Computed values

| Formula | Symmetry | Functional | Spin polarisation P(E$_{F}$) [%] |
|---|---|---|---|
| lithium nickel rhodium oxide (Li$_{2}$NiRh$_{2}$O$_{6}$) | C2/m | r2SCAN+U | 100 |